Simulation summary

We ran r2SCAN+rVV10 on monoclinic CaYIn$_2$Te$_4$ (P2/m) and found that its single-crystal elastic constant C44 is 33.5 GPa, its single-crystal elastic constant C55 is 32.7 GPa, its single-crystal elastic constant C66 is 19.9 GPa, its single-crystal elastic constant C15 is -10.5 GPa, its single-crystal elastic constant C25 is 9.9 GPa and its single-crystal elastic constant C35 is 0.4 GPa.
When cubic TiCoCuNi (F$\bar{4}$3m) is calculated with HSE06 (remark: doubtful: a missing or small moment may come from starting with too little spin, or none), the E$_{form}$ is 0.14 eV atom⁻¹.
When Sc3Au4Zn2In2 (P-3m1) is calculated with r2SCAN, the density of states at the Fermi level with spin-orbit coupling is 0.53 per eV per atom.
When rhombohedral MgTi$_3$Fe$_8$ (R3m) is calculated with PBEsol+DMFT, the calculated band gap is 0.00 eV.